First-principles data

1. Na<sub>5</sub>B<sub>2</sub>P<sub>3</sub>O<sub>13</sub> (P2<sub>1</sub>): DFT (r2SCAN) electron effective mass 0.55 electron masses